Calculated properties

Formula  Symmetry  Functional  Result
orthorhombic Cu1 Sc1 Se2 Sr1 Te1  Cmcm  r2SCAN+rVV10  normalized first moment of the occupied Te 5p projected density of states about the VBM -3.13 eV; number of 4p electrons per selenium atom in filled states 5.0; normalized first moment of the occupied Se 4p projected density of states about the VBM -3.25 eV
monoclinic Ge1 Pu1 Rb1 Te3  P21/m  r2SCAN+rVV10  normalized first moment of the occupied Ge 4s projected density of states about the VBM -7.65 eV; number of 4p electrons per germanium atom in filled states 2.3; number of 5s electrons per tellurium atom in filled states 1.7; normalized first moment of the occupied Te 5s projected density of states about the VBM -10.66 eV; number of 5p electrons per tellurium atom in filled states 4.4; normalized first moment of the occupied Te 5p projected density of states about the VBM -2.12 eV
monoclinic Ba1 Na1 Sb1 Se3  P21/c  r2SCAN+rVV10  normalized first moment of the occupied Se 4p projected density of states about the VBM -1.59 eV
orthorhombic Cu1 Rb2 S4 Ta1  Fddd  r2SCAN+rVV10  normalized first moment of the occupied S 3p projected density of states about the VBM -2.44 eV
triclinic C16H28Cl2Pt  P-1  r2SCAN+rVV10  normalized first moment of the occupied Cl 3p projected density of states about the VBM -1.98 eV
orthorhombic Cu1 Np1 Rb1 S3  Cmcm  r²SCAN  normalized first moment of the occupied Np 5f projected density of states about the VBM -0.78 eV; number of 3p electrons per sulfur atom in filled states 4.7; normalized first moment of the occupied S 3p projected density of states about the VBM -2.68 eV
PbHS  P21/c  r2SCAN+rVV10  normalized first moment of the occupied S 3p projected density of states about the VBM -1.94 eV
monoclinic Cs4 Ge2 S7  C2/c  r2SCAN+rVV10  normalized first moment of the occupied S 3p projected density of states about the VBM -1.59 eV
Tl5ICl4  C2/m  r2SCAN+rVV10  normalized first moment of the occupied Cl 3p projected density of states about the VBM -2.30 eV
monoclinic S12 Sn5 Ti3  Pm  r2SCAN+rVV10  normalized first moment of the occupied S 3p projected density of states about the VBM -3.00 eV
C19H16ClRh  C2  r2SCAN+rVV10  normalized first moment of the occupied Cl 3p projected density of states about the VBM -3.34 eV
tetragonal La2 Sr1 Te4  I-42d  r2SCAN+rVV10  normalized first moment of the occupied Te 5p projected density of states about the VBM -1.91 eV